Simulation summary

When Li$_5$TaO$_5$ [#12] is calculated with r2SCAN meta-GGA, the closest Li–O contact distance is 1.93 angstrom and the closest Ta–O contact distance is 1.98 angstrom.
When SiSeS [Ima2] is calculated with r2SCAN+rVV10, the closest Si–S contact distance is 2.14 angstrom and the closest Si–Se contact distance is 2.27 angstrom.
When Fr$_2$NaPuAt$_6$ [#225] is calculated with r2SCAN+rVV10, the closest Na–At contact distance is 3.14 angstrom, the closest Pu–At contact distance is 3.15 angstrom and the closest Fr–At contact distance is 4.45 angstrom.
When Fr$_2$Cu$_3$NiF$_{10}$ [#2] is calculated with r2SCAN+U, the closest Cu–F contact distance is 1.85 angstrom, the closest Ni–F contact distance is 1.99 angstrom and the closest Fr–F contact distance is 2.95 angstrom.
When LiMnUS$_4$ [#74] is calculated with r2SCAN meta-GGA, the closest Li–S contact distance is 2.49 angstrom, the closest Mn–S contact distance is 2.57 angstrom and the closest U–S contact distance is 2.57 angstrom.
When ZnTeO3 [P21/c] is calculated with r2SCAN meta-GGA, the closest Te–O contact distance is 1.87 angstrom and the closest Zn–O contact distance is 1.97 angstrom.
We ran r2SCAN meta-GGA on PbCd6O8 [Fm-3m] and found that its closest Pb–O contact distance is 2.18 angstrom and its closest Cd–O contact distance is 2.36 angstrom.
When SrPt$_6$Ga$_{12}$ [#166] is calculated with r2SCAN meta-GGA, the closest Pt–Ga contact distance is 2.51 angstrom and the closest Sr–Ga contact distance is 3.25 angstrom.
When ScPtIn [Pnma] is calculated with r2SCAN meta-GGA, the closest Pt–In contact distance is 2.68 angstrom and the closest Sc–Pt contact distance is 2.74 angstrom.
When ZrTiGa [#129] is calculated with r2SCAN meta-GGA, the minimum Ti–Ti interatomic distance is 2.74 angstrom, the closest Ti–Ga contact distance is 2.76 angstrom and the closest Zr–Ga contact distance is 2.82 angstrom.
We ran r2SCAN meta-GGA on CsZnRhF$_6$ [#74] and found that its closest Zn–F contact distance is 1.96 angstrom, its closest Rh–F contact distance is 1.98 angstrom and its closest Cs–F contact distance is 3.12 angstrom.
We ran r2SCAN+U+rVV10 on PuVCl$_6$ [#12] and found that its closest V–Cl contact distance is 2.42 angstrom and its closest Pu–Cl contact distance is 2.66 angstrom.
When NiMnFeTe$_3$ [#11] is calculated with r2SCAN+rVV10, the closest Ni–Te contact distance is 2.50 angstrom, the closest Fe–Te contact distance is 2.60 angstrom and the closest Ni–Mn contact distance is 2.68 angstrom.
When HgSnSe [R3m] is calculated with r2SCAN+rVV10, the closest Sn–Se contact distance is 2.70 angstrom and the closest Hg–Se contact distance is 3.32 angstrom.
We ran r2SCAN meta-GGA on BaMg$_2$Ag [#63] and found that its closest Mg–Ag contact distance is 2.92 angstrom and its closest Ba–Ag contact distance is 3.29 angstrom.
When LiBaPuS$_3$ [#63] is calculated with r2SCAN meta-GGA, the closest Li–S contact distance is 2.39 angstrom, the closest Pu–S contact distance is 2.78 angstrom and the closest Ba–S contact distance is 3.18 angstrom.
We ran r2SCAN meta-GGA on Mg$_5$Pt$_4$In [#123] and found that its closest Mg–Pt contact distance is 2.70 angstrom and its minimum In–In interatomic distance is 3.02 angstrom.
We ran r2SCAN meta-GGA on BaNi2N4 [Cmmm] and found that its minimum N–N interatomic distance is 1.19 angstrom, its closest Ni–N contact distance is 1.72 angstrom and its closest Ba–N contact distance is 2.95 angstrom.
When Ru$_4$Al$_3$Si [#166] is calculated with r2SCAN meta-GGA, the closest Ru–Si contact distance is 2.50 angstrom and the closest Ru–Al contact distance is 2.53 angstrom.
When HgV$_4$Cl$_8$ [#12] is calculated with r2SCAN+U, the closest V–Cl contact distance is 2.49 angstrom and the minimum Hg–Hg interatomic distance is 3.64 angstrom.
We ran r2SCAN meta-GGA on Mg3Au6In [P21/m] and found that its closest Mg–Au contact distance is 2.75 angstrom, its closest Au–In contact distance is 2.78 angstrom and its minimum Au–Au interatomic distance is 2.82 angstrom.
We ran r2SCAN+rVV10 on Ca$_4$P$_2$Te [#227] and found that its closest Ca–P contact distance is 2.86 angstrom and its closest Ca–Te contact distance is 3.06 angstrom.
When FrCrBr$_3$ [#12] is calculated with r2SCAN+U+rVV10, the closest Cr–Br contact distance is 2.54 angstrom and the closest Fr–Br contact distance is 3.79 angstrom.
We ran r2SCAN+U on LaVF$_6$ [#225] and found that its closest V–F contact distance is 1.94 angstrom and its closest La–F contact distance is 2.33 angstrom.
We ran r2SCAN meta-GGA on RbAcPtO$_3$ [#12] and found that its closest Pt–O contact distance is 2.04 angstrom, its closest Ac–O contact distance is 2.50 angstrom and its closest Rb–O contact distance is 2.90 angstrom.
We ran r2SCAN meta-GGA on TaNbWMn [#216] and found that its closest Nb–W contact distance is 2.73 angstrom and its closest Ta–Mn contact distance is 2.73 angstrom.
We ran r2SCAN+rVV10 on CeLa$_{3}$K$_{3}$Se$_{8}$ [R$\bar{3}$m] and found that its closest Ce–Se contact distance is 2.87 angstrom, its closest La–Se contact distance is 3.01 angstrom and its closest K–Se contact distance is 3.32 angstrom.
We ran r2SCAN+U on PuP$_4$O$_{12}$ [#12] and found that its closest P–O contact distance is 1.48 angstrom and its closest Pu–O contact distance is 2.32 angstrom.
We ran r2SCAN meta-GGA on Sr$_2$Cu$_5$Ga$_4$ [#69] and found that its closest Cu–Ga contact distance is 2.46 angstrom and its closest Sr–Ga contact distance is 3.16 angstrom.
When Li$_2$TaSbO$_6$ [#146] is calculated with r2SCAN meta-GGA, the closest Ta–O contact distance is 1.95 angstrom, the closest Sb–O contact distance is 1.96 angstrom and the closest Li–O contact distance is 1.98 angstrom.
When FeCoPt [#44] is calculated with r2SCAN meta-GGA, the closest Fe–Co contact distance is 2.44 angstrom and the closest Fe–Pt contact distance is 2.62 angstrom.
When Y8CAs3Se3 [R-3m] is calculated with r2SCAN+rVV10, the closest Y–C contact distance is 2.57 angstrom, the closest Y–As contact distance is 2.81 angstrom and the closest Y–Se contact distance is 2.89 angstrom.